DFT results

[r²SCAN] Y2RuAu (space group P4/mmm), 99Ru Mössbauer spectrum: δ_IS (Ru, rel. to Ru metal) = -0.13 mm/s, electric quadrupole interaction parameter eQV_zz for ruthenium = -0.52 mm/s, zz component of the Ru electric-field-gradient tensor in its principal axis system = -6.68 ×10²¹ V/m², (V_xx − V_yy)/V_zz at the Ru site = 0.00
[r2SCAN+rVV10] Al₂Mo₃GeSi₃ (space group C2): ΔH_f = -0.38 eV atom⁻¹
[r²SCAN] HfPbO₃ (space group Ima2): orientationally averaged effective hole mass (harmonic average) = 1.338 m₀
[r²SCAN] CoNiMnGa (space group Fm-3m), substitutionally disordered alloy: E_mix = -55.4 meV per atom, Ω (regular solution model) = -0.443 eV per shared site, total spin moment per atom = 1.26 μB per atom, density = 8.52 g/cm3, volume expansion relative to Vegard's rule = 0.7 %
[r²SCAN] Ba2LaPd (space group P4/nmm): μ_0M = 0.005 T
[GGA-PBEsol] orthorhombic ZnSiN₂ (space group Pna2₁), -1% biaxial strain in the (001) plane: lowest zone-center optical phonon frequency (negative if imaginary) = 142.7 cm⁻¹, direction-averaged optical dielectric constant = 5.186, zero-frequency electronic refractive index (directional average) = 2.277; vs measured: ZnSiN2 (Pna21): refractive index 2.179 (film, at 676.4 nm, in the basal plane, TE min guided mode, assumed to be n_x)
[HSE] PuPbAg₂Cl₈ (space group P-1): calculated bandgap energy = 0.87 eV
[r2SCAN+rVV10] ethanol (C₂H₆O) (space group Pc): elastic constant C44 = 3.9 GPa, elastic constant C55 = 7.3 GPa, elastic constant C66 = 7.0 GPa, elastic constant C15 = -3.0 GPa, elastic constant C25 = -1.0 GPa, elastic constant C35 = -5.2 GPa
[r2SCAN + SOC] AgBa₂P (space group R-3m): valence-band spin splitting = 0.00 meV, spin-splitting parameter α of the valence band = 0.00 eV Å, magnitude of the conduction-band spin splitting = 0.00 meV, linear spin-splitting coefficient of the conduction band = 0.00 eV Å
[r²SCAN] CuFe₅Ti₆ (space group Immm): average Bader volume per Ti atom = 10.2 Å3, average Bader volume per Fe atom = 16.9 Å3, average Bader volume per Cu atom = 16.5 Å3
[r²SCAN] Pt₃PbO₇ (space group R-3): magnetization M = 0.00 μB per atom
[r2SCAN+rVV10] ErAs (100) (Fm-3m)/Ba₃MgNb₂O₉ (01-11) (P-3m1) interface (remark: this method failed a lab check: work of separation): ideal work of separation (W_sep) = 1.57 J m-2
[r2SCAN+rVV10] AuYSrTe₃ (space group P2₁/m): E_above_hull = 13 meV per atom, cohesive energy per atom = 4.32 eV atom⁻¹, density = 6.79 g/cm3, DFT+SOC formation energy = -1.373 eV atom⁻¹
[r2SCAN+rVV10] Al₂MgTe₄ (space group R-3m): calculated bandgap energy = 1.09 eV
[r2SCAN+rVV10] YSi₂ (001) (I4₁/amd)/BaAgP (10-10) (P6₃/mmc) interface: smallest cross-interface atomic separation = 2.19 angstrom, interface dipole (ID) = 0.86 eV
[PET-OMat-S (machine-learned potential)] Cd₄SeS₂Te (space group Cm): G_Hill = 14.67 GPa, Young's modulus (Voigt–Reuss–Hill average) = 39.64 GPa, highest zone-center phonon frequency of the computed cell = 245.3 cm⁻¹, Poisson's ratio ν_H in the Hill approximation = 0.351, longitudinal wave speed c_L in a polycrystal = 3.553 km s⁻¹, v_t (polycrystal) = 1.701 km s⁻¹